Computed values

| Crystal | Space group | System | Method | Result |
|---|---|---|---|---|
| Ba4CaCu2Cr4F28 | C2, no. 5 | - | r2SCAN+U | modulus of elasticity in shear 19.9 GPa; E-modulus 52.5 GPa; negative ratio of transverse to axial strain 0.32; density 4.50 g/cm3; bulk modulus 48.9 GPa; AU 1.0 |
| W3MoSe2S6 | P3m1 | at 300 K | r2SCAN+rVV10 | Λ_median of heat-carrying phonons 290 nm; median heat-carrier speed 2.9 km s⁻¹; thermal-conductivity-weighted median phonon lifetime 57 ps |
| Te2O5(100) grown on Ca2Ge(001) | - | - | r2SCAN+rVV10 | interfacial work of separation 3.29 J m⁻²; shortest film–substrate distance 1.91 Å; interfacial dipole energy 3.81 eV |
| Ag2Zn2F7 | Fd-3m, no. 227 | - | r2SCAN | B0 100 GPa |
| BaAs2(0 1 0) | Pc, no. 7 | - | r2SCAN+rVV10 | surface energy σ 0.67 J m⁻² |
| Rh2TiIn | Fm-3m, no. 225 | - | r2SCAN | unscreened free-carrier plasma energy ħω_p 3.61 eV; lowest plasmon energy 6.89 eV; solar absorptance of an opaque sample 50 %; daylight transmittance of a 10 nm film 26 %; mean interband ε″ (800–2500 nm) 21 |
| Zr4CS5 | C2/m, no. 12 | - | r2SCAN | B0 81 GPa |
| NbV4Mn5 | P4/mmm | - | r2SCAN | E_f -0.18 eV atom⁻¹ |